Crystal  Symmetry  Method  Result
BaCaAg2P2  P-3m1  r2SCAN meta-GGA  cell volume V 139.9 Å³; number of formula units Z 1
Tl4SbBi3  P-43m  HSE06 hybrid DFT  cell volume V 319.1 Å³; number of atoms in the cell 8; volume per atom 39.88 Å³